Calculated properties

monoclinic SrCoNbO₅ in C2/c by r2SCAN+U -> net spin moment 0.00 Bohr magnetons per atom
CsCl-type NpTe by MS1 -> cell volume per atom 25.4 Å³ per atom